| Formula | Space group | Method | Result |
|---|---|---|---|
| Ga5In2P7 | R3m, No. 160 | DFT-PBE | cell volume V (hexagonal axes, 42 atoms) 941.2 Å³ |
| Pt2HfSe4Te2 | Cm, No. 8 | rev-vdW-DF2 | unit cell volume (18 atoms) 435.0 Å³ |
| CoIr2V | Pmmn, No. 59 | DFT-PBEsol | unit cell volume (Z = 2) 101.2 Å³ |
| AlPdZrLi | F-43m, No. 216 | WC | cell volume V (16 atoms) 251.3 Å³ |